Calculated properties

With RPA, on RPBE's structures, we obtain for Co2CaSi3(001) [I4/mmm] (sites: 2) a CO adsorption energy (RPA) of -2.04 eV.